tetragonal RuMnLaP2 (space group I-4m2), neutral P self-interstitial (P_i), supercell size: 25 atoms, reference: pure elements by optB86b-vdW (remark: doubtful: it includes the strain energy of another functional's geometry) → formation energy 1.77 eV